Calculated properties

compound & space group & theory & density of electronic states at ε_F [per eV per atom] \\
\hline
hexagonal intermetallic Sr2PdAl3 & P6_3/mmc & r2SCAN & 0.41 \\